DFT results

HSE run on zircon-type ZrSiO₄, substitutional Ce impurity at the Zr site, substituted fraction x = 1/6 finished: computed largest spacing between adjacent energy levels near the Fermi level = 3.935 eV, computed E_gap (HOMO-LUMO) = 3.935 eV; vs lab value: undoped ZrSiO4 (body-centred tetragonal, I41/amd): band gap 6.5 eV (approximate experimental value)
r²SCAN+U run on Ba2VO4 (P21/c) finished: minimum V–O interatomic distance = 1.77 Å, minimum Ba–O interatomic distance = 2.59 Å
r²SCAN+rVV10 run on NbPd₃(101) covered by TiW(111) [bcc (111)] finished: work of separation = 5.18 J/m^2, shortest interatomic distance across the interface = 2.58 Å
HSE run on BaSrTeSe (R3m), (10-11) surface, ending in half a plane of Ba over Se, from the bulk band edges finished: surface ionisation energy = 3.75 eV
r²SCAN run on Hf3 Ni12 Zn1 (No. 123) finished: computed E_g = 0.00 eV
HSE run on MgSe (magnesium selenide) (No. 194) finished: minimum vertical separation between the two lowest conduction bands near the CBM (HSE06, up to 5 eV) = 0.11 eV, limited density-of-states mass m_d for electrons with the HSE06 hybrid functional = 0.99 mₑ
r²SCAN+U run on Ag2 Ca1 Co1 F6 (No. 14) finished: mean Co spin moment together with the spin it induces in its surroundings = 3 Bohr magnetons
MACE-MPA-0 (machine-learned potential) run on Ba2 Fe1 O6 Pt1 (No. 225), (110) in-plane biaxial strain of +1.6% finished: volume per atom = 13.7 A^3/atom